Calculated properties

| compound | space group | theory | E_hull [meV per atom] | crystal binding energy relative to isolated atoms [eV per atom] | volumetric mass density [g/cc] |
|---|---|---|---|---|---|
| Ga2GeCl8 | C2/m | r2SCAN+rVV10 | 14 | 3.12 | 2.78 |